Simulation summary

DFT-r2SCAN run on tetragonal YNi4Pt8 (I4/mmm, no. 139) finished: field gradient Vzz (Y) = 1.71 ×10²¹ V/m², field gradient's asymmetry (Y) = 0.00, field gradient Vzz (Ni) = -4.01 ×10²¹ V/m², field gradient's asymmetry (Ni) = 0.14, quadrupole coupling size (Ni) = 15.7 MHz, highest NQR line (Ni) = 7.87 MHz
DFT-r2SCAN run on La2FeRuAs2O2 (P-4m2) finished: field gradient Vzz (La) = 3.68 ×10²¹ V/m², field gradient's asymmetry (La) = 0.04, quadrupole coupling size (La) = 18.4 MHz, highest NQR line (La) = 3.93 MHz, field gradient Vzz (Fe) = 1.63 ×10²¹ V/m², field gradient's asymmetry (Fe) = 0.00
DFT-r2SCAN run on monoclinic YSc5As6 (C2/m, no. 12) finished: field gradient Vzz (Y) = 0.08 ×10²¹ V/m², field gradient's asymmetry (Y) = 0.21
DFT-r2SCAN run on Li2PtH4 (I4/mmm) finished: field gradient Vzz (Li) = 0.00 ×10²¹ V/m², field gradient Vzz (H) = 1.17 ×10²¹ V/m², field gradient's asymmetry (H) = 0.03, quadrupole coupling size (H) = 0.081 MHz, highest NQR line (H) = 0.061 MHz
DFT-r2SCAN run on hexagonal Sc3SiN2 (P6_3/mmc, no. 194) finished: field gradient Vzz (Si) = -9.40 ×10²¹ V/m², field gradient's asymmetry (Si) = 0.00, field gradient Vzz (N) = 0.32 ×10²¹ V/m², field gradient's asymmetry (N) = 0.00, quadrupole coupling size (N) = 0.159 MHz, highest NQR line (N) = 0.119 MHz
DFT-r2SCAN run on monoclinic Ga5Al (P2_1/m, no. 11) finished: field gradient Vzz (Al) = 1.10 ×10²¹ V/m², field gradient's asymmetry (Al) = 0.39, quadrupole coupling size (Al) = 3.90 MHz, highest NQR line (Al) = 1.14 MHz
DFT-r2SCAN run on scheelite-type hafnium silicate finished: field gradient Vzz (Hf) = 2.60 ×10²¹ V/m², field gradient's asymmetry (Hf) = 0.00, quadrupole coupling size (Hf) = 212 MHz, highest NQR line (Hf) = 45.4 MHz, field gradient Vzz (Si) = 3.34 ×10²¹ V/m², field gradient's asymmetry (Si) = 0.00
DFT-r2SCAN run on tetragonal CaSc2In2 (P4/mbm, no. 127) finished: field gradient Vzz (Ca) = 2.77 ×10²¹ V/m², field gradient's asymmetry (Ca) = 0.02, quadrupole coupling size (Ca) = 2.73 MHz, highest NQR line (Ca) = 0.585 MHz, field gradient Vzz (Sc) = 2.74 ×10²¹ V/m², field gradient's asymmetry (Sc) = 0.82
DFT-r2SCAN run on RaGeF6 (R-3) finished: field gradient Vzz (Ra) = 5.45 ×10²¹ V/m², field gradient's asymmetry (Ra) = 0.00, field gradient Vzz (Ge) = -1.01 ×10²¹ V/m², field gradient's asymmetry (Ge) = 0.00, quadrupole coupling size (Ge) = 4.80 MHz, highest NQR line (Ge) = 0.801 MHz
DFT-r2SCAN run on cubic Pd21Sn2P6 (Fm-3m, no. 225) finished: field gradient Vzz (Sn) = 0.00 ×10²¹ V/m², field gradient Vzz (P) = 1.92 ×10²¹ V/m², field gradient's asymmetry (P) = 0.00
r²SCAN+U+rVV10 run on trigonal vanadium(II) bromide (P-3m1, no. 164) finished: field gradient Vzz (V) = -0.124 ×10²¹ V/m², field gradient's asymmetry (V) = 0.16, quadrupole coupling size (V) = 0.156 MHz, highest NQR line (V) = 0.033 MHz, field gradient Vzz (Br) = -2.94 ×10²¹ V/m², field gradient's asymmetry (Br) = 0.32
r²SCAN+U run on monoclinic Cs2NaNiF6 (C2/m, no. 12) finished: field gradient Vzz (Na) = 0.64 ×10²¹ V/m², field gradient's asymmetry (Na) = 0.21, quadrupole coupling size (Na) = 1.60 MHz, highest NQR line (Na) = 0.805 MHz
DFT-r2SCAN run on orthorhombic Sr2MgPd2Zn (Ibam, no. 72) finished: field gradient Vzz (Sr) = 1.45 ×10²¹ V/m², field gradient's asymmetry (Sr) = 0.01, quadrupole coupling size (Sr) = 10.7 MHz, highest NQR line (Sr) = 1.78 MHz, field gradient Vzz (Mg) = 0.31 ×10²¹ V/m², field gradient's asymmetry (Mg) = 0.84
DFT-r2SCAN run on beta-lanthanum pentaborate finished: field gradient Vzz (La) = -8.99 ×10²¹ V/m², field gradient's asymmetry (La) = 0.88, quadrupole coupling size (La) = 44.8 MHz, highest NQR line (La) = 8.79 MHz
r²SCAN+rVV10 run on monoclinic NaMgSbTe3 (P2_1/m, no. 11) finished: field gradient Vzz (Na) = 0.171 ×10²¹ V/m², field gradient's asymmetry (Na) = 0.68, quadrupole coupling size (Na) = 0.431 MHz, highest NQR line (Na) = 0.231 MHz, field gradient Vzz (Mg) = 0.41 ×10²¹ V/m², field gradient's asymmetry (Mg) = 0.76
DFT-r2SCAN run on LaPd2Al5 (Immm) finished: field gradient Vzz (La) = 12.8 ×10²¹ V/m², field gradient's asymmetry (La) = 0.11, quadrupole coupling size (La) = 63.7 MHz, highest NQR line (La) = 13.6 MHz, field gradient Vzz (Pd) = 1.88 ×10²¹ V/m², field gradient's asymmetry (Pd) = 0.22